DFT results

Within r2SCAN meta-GGA, ordered SrPd2Sn1.5Ge0.5 in No. 115 is found to have a bare intraband plasma frequency ħω_p of 4.95 eV, a lowest principal unscreened plasma frequency of 3.22 eV, a lowest bulk plasmon energy of 12.03 eV, a quasi-static Q_LSPR (−ε_1/ε_2) at 633 nm of 1.3, a total solar absorptance of an opaque surface of 31 % and a daylight transmission at 10 nm thickness of 48 %.

Ag1 In3 Sr1 in No. 63 was studied in r2SCAN meta-GGA, where its bare intraband plasma frequency ħω_p equals 5.03 eV, its lowest principal unscreened plasma frequency equals 4.52 eV, its lowest bulk plasmon energy equals 10.67 eV, its quasi-static Q_LSPR (−ε_1/ε_2) at 633 nm equals 0.28, its total solar absorptance of an opaque surface equals 36 % and its daylight transmission at 10 nm thickness equals 26 %.